Ca1 Gd2 O4 [Pnma] by r²SCAN shifted to the HSE06 gap → refractive index at 589 nm (along a) 2.02, refractive index at 589 nm (along b) 2.05, refractive index at 589 nm (along c) 2.01